DFT results

AlCuSc (space group Amm2) by r2SCAN -> shear modulus 67 GPa, Young's modulus 167 GPa
PtSn4-type IrSn₄ by r2SCAN -> shear modulus 41.0 GPa, Young's modulus 106 GPa, Poisson ratio 0.29, density 9.56 g/cm³, hydrostatic bulk modulus 83.3 GPa, universal anisotropy index 0.26
Sn₃Zr₅ (space group P6₃/mcm) by PBEsol -> shear modulus 59 GPa, Young's modulus 151 GPa
ordered Ga₀.₅Al₀.₅N (space group P3m1) by r2SCAN -> shear modulus 122 GPa, Young's modulus 306 GPa